Simulation summary

Compound	Space group	Functional	Result
orthorhombic MgCrO$_{3}$	Pnma	r2SCAN + spin-orbit coupling	m$_{L}$(Cr) with spins along the a direction -0.034 μB
monoclinic Co$_{2}$Rh$_{5}$Pt$_{2}$	C2/m	r2SCAN + spin-orbit coupling	Co orbital moment for magnetization along the b axis 0.083 μB
tetragonal Fe$_{2}$Rh$_{3}$	I4/mmm	r2SCAN + spin-orbit coupling	m$_{L}$(Fe) with spins along the a direction 0.050 μB
SrLaMg2Co	P4/mmm	r2SCAN + spin-orbit coupling	m$_{L}$(Co) with spins along the a direction 0.031 μB
TaNbNi14	P4/mmm	r2SCAN + spin-orbit coupling	m$_{orb}$(Nb) for M ∥ c -0.002 μB; m$_{L}$(Nb) with spins along the a direction -0.001 μB
hexagonal NbVSe$_{4}$	P$\bar{6}$m2	r2SCAN + spin-orbit coupling	m$_{orb}$(Nb) for M ∥ c -0.003 μB
tetragonal Fe$_{4}$CuAl$_{5}$	P4/mmm	r2SCAN + spin-orbit coupling	m$_{orb}$(Cu) for M ∥ c 0.002 μB; m$_{L}$(Cu) with spins along the a direction 0.003 μB
Rb2MnI2Cl4	I4/mmm	r2SCAN + spin-orbit coupling	m$_{orb}$(Mn) for M ∥ c -0.011 μB
tetragonal VCrRh$_{6}$	P4/mmm	r2SCAN + spin-orbit coupling	m$_{orb}$(V) for M ∥ c -0.008 μB; m$_{L}$(V) with spins along the a direction -0.011 μB
tetragonal CoRh$_{4}$Zn$_{2}$Sn	P4/mmm	r2SCAN + spin-orbit coupling	m$_{orb}$(Co) for M ∥ c 0.086 μB; m$_{L}$(Co) with spins along the a direction 0.094 μB